{"compound": "TeS₇", "space_group": "P2₁2₁2₁", "method": "r2SCAN+rVV10", "volume of the conventional unit cell [Å³]": 892.8, "number of formula units Z": 4, "volume per atom [Å³]": 27.90}